* Cu2ScSe3 in C2/m: r2SCAN elastic stiffness C11 92.3 GPa, elastic stiffness C12 32.6 GPa, elastic stiffness C13 38.8 GPa, elastic stiffness C22 83.0 GPa, elastic stiffness C23 30.5 GPa, elastic stiffness C33 67.4 GPa
* MgRuIrO6 in P-31c, T = 600 K: r2SCAN median phonon MFP for thermal transport 43 nm, thermal-conductivity-weighted median phonon group velocity 3.7 km/s, median phonon scattering time for heat-carrying modes 8.3 ps
* SrCa2TeO6 in R-3: r2SCAN+D4 softest optical mode frequency at q = 0 (negative if unstable) 146.6 cm-1, mean electronic dielectric constant ε_∞ 3.329, orientationally averaged refractive index in the long-wavelength limit 1.825, birefringence (n_e − n_o) -0.002
* SBr3Cl in Pmn21: r2SCAN with spin–orbit coupling r2SCAN-calculated gap including spin-orbit effects 2.20 eV
* HfTe in P4/nmm: r2SCAN+rVV10 ρ 10.27 g/cm³, cohesive energy (E_coh) 5.40 eV per atom, DOS at E_F 0.555 per eV per atom
* MnCrGeO6 in P4_2nm: r2SCAN+U band-gap shift per unit pressure 13.4 meV/GPa, calculated slope of E_g versus the natural logarithm of volume -3.36 eV, calculated direct band gap deformation potential ∂E_g,dir/∂ln V -2.96 eV, relative change in magnetic moment per unit volumetric strain, (dM/M)/(dV/V) 0.53, bulk modulus −V(∂P/∂V) 252 GPa
* CaSc2MoO6 in P1: r2SCAN+U largest sphere-integrated spin magnetisation 1.10 μB
* La6CTe5 in C2/m: r2SCAN+rVV10 V_zz at the C nucleus 0.32 ×10²¹ V/m², electric field gradient asymmetry η at the carbon nucleus 0.09